First-principles data

| Formula | Symmetry | System | Theory | Result |
|---|---|---|---|---|
| Al4AgBa2Si3 | P-4m2, no. 115 | - | r2SCAN | colour parameter L* 78; color coordinate a* -1; CIELAB yellow-blue coordinate b* 0.00; chroma (C*_ab) 1 |
| PdRh5La2B4 | Pmmm, no. 47 | spin-orbit: if heavy | r2SCAN with the coupling to phonons | r2SCAN electronic specific heat coefficient γ, including any spin-orbit correction 14.87 mJ/(mol K²) |
| beta-TaON | - | - | r2SCAN | bulk modulus 292 GPa |
| elpasolite Rb2KGaF6 | Fm-3m | electrons | HSE06 + SOC | S (300 K, doping 1e+18 cm⁻³) -404 uV/K; S (300 K, doping 1e+19 cm⁻³) -213 uV/K; S (300 K, doping 1e+20 cm⁻³) -69 uV/K |
| Y2Si2O7(1 0 0) slab | Pnma, no. 62 | terminated by 2 O over Si | r2SCAN | computed surface bandgap E_g 4.92 eV |
| Li5SbO5 | C2/m, no. 12 | - | r2SCAN | mean Bader atomic volume of lithium 3.1 Å^3; mean Bader atomic volume of antimony 8.6 Å^3; mean Bader atomic volume of oxygen 16.4 Å^3 |
| Sr2S | P4/nmm, no. 129 | - | r2SCAN+rVV10 | mean atomic volume 36.3 Å³ per atom |
| orthorhombic BaSi2 | Pnma | - | r2SCAN + SOC | spin-orbit-induced spin splitting in the valence band 0.00 meV; valence-band spin-splitting constant 0.00 eV Å; conduction band spin-splitting energy 0.00 meV; conduction band spin splitting parameter α_c 0.00 eV Å |